{"formula": "Mg3Pt2Zn2", "sg": "C2/m", "xc": "r²SCAN", "remark": "elastically unstable", "crystal density [g cm⁻³]": 8.99}